compound & space group & theory & result \\
\hline
laitakarite (Bi4Se3) & R-3m & r²SCAN+D4 & unit cell volume (hexagonal axes, Z = 3) 649.9 Å³ \\
Ni & - & DFT (PBEsol) & cell volume V 41.50 Å³; number of atoms in the cell 4 \\